Task: estimate the GGA-PBEsol result for fergusonite LaNbO4.
Answer: formation energy -3.26 eV per atom